Simulation summary

strontium tantalum platinum silicide (Sr2TaPt4Si3) (space group P-4m2); PET-OMat-S (machine-learned potential); lowest zone-center optical phonon frequency (negative if imaginary) 57.89 cm^-1
silver germanide (Ag5Ge) (space group C2/m); HISS; computed band gap 0.00 eV
a-Si-Y-Ca-O-N (cation ratio Si:Y:Ca = 77:18:5, N/(N+O) = 0.43); r²SCAN+rVV10 (remark: a learned potential made the glass); harmonic c_V at 500 K 0.806 J/g·K; harmonic c_V at 600 K 0.856 J/g·K
intermetallic Sc4Mg2Hf (space group Cmmm); r2SCAN; magnetization M 0.00 μB/atom
intermetallic Hf3Ru4Al (space group R-3m); r2SCAN; E_form -0.85 eV/atom
CdSiN2 (space group I-42d), -2.25% biaxial strain in the (001) plane, other dimensions held; PBEsol; energy difference ΔE with respect to the unstrained lattice 16.84 meV per atom; average in-plane stress (σ_xx + σ_yy)/2 (tensile > 0) -10.62 GPa
Ag3PSe4 (space group Pmn2_1); r²SCAN shifted to the HSE06 gap; computed E_onset − E_g 0.31 eV; photon energy at which the direct absorption coefficient reaches 10 μm⁻¹ 2.54 eV; direct absorption coefficient at 589 nm 4.4 per μm; ideal solar cell efficiency for a 0.5 μm thick absorber with direct absorption only 22.8 %
intermetallic MnRuRhGa (space group F-43m); r2SCAN (remark: metallic, and in good metals electrons carry most of the heat); Pugh ratio (K/G) 1.87; compressional wave velocity 5.98 km/s; shear sound velocity 3.34 km/s; average elastic wave velocity v_m 3.72 km/s; T_D 465 K; glass limit of κ_lat 1.2 W/(m·K)
tin telluride (Sn2Te3) (space group R-3m), +1.2% biaxial strain in the (0001) plane; r²SCAN+rVV10; lattice constant a 4.283 angstrom; unit-cell parameter c 30.36 angstrom; density 6.407 g/cm3; average nearest-neighbor distance 3.006 angstrom; smallest first-neighbour distance of tin 2.971 angstrom; longest Sn–neighbour distance in the first coordination sphere 3.145 angstrom
intermetallic VCrRh6 (space group P4/mmm); r2SCAN; DOS at E_F 0.99 per eV per atom
perovskite KZnF3, holes; r²SCAN + SOC; (PF/τ)_max (300 K) 38 ×10¹⁰ W/(m K² s); (PF/τ)_max (600 K) 69 ×10¹⁰ W/(m K² s); (PF/τ)_max (900 K) 92 ×10¹⁰ W/(m K² s)
RaCu2O2 (space group I41/amd); r²SCAN shifted to the HSE06 gap; long-wavelength index of refraction 2.22; high-frequency relative permittivity 4.91; 589 nm refractive index 2.34; birefringence in the long-wavelength limit 0.028; double refraction for 589 nm light 0.043; photon energy at which the direct absorption coefficient reaches 1 μm⁻¹ 2.85 eV